* amorphous N₅₇.₁₄Si₄₂.₈₆, As_Si center, site-averaged: HSE (remark: this method failed its lab check in oxides; a learned potential made the glass) effective electron–electron correlation energy U (charge state 0) -0.58 eV